Computed values

MgHgSe2 (Pmn21, No. 31) / r2SCAN+SOC (remark: The undoped crystal's own electrons and holes change the coefficient by 10 μV/K or more up to 10¹⁸ per cm³ at 900 K, and the second set's often at heavier doping and lower temperature too. Those values hang on the gap, and on giving electrons and holes the same relaxation time. r2SCAN usually makes a gap too narrow. HSE06 gives these bands a gap of 1.31 eV) / intrinsic conductivity normalised by the relaxation time τ at 600 K: 0.00096 ×10¹⁸ per Ω m s / intrinsic conductivity normalised by the relaxation time τ at 900 K: 0.027 ×10¹⁸ per Ω m s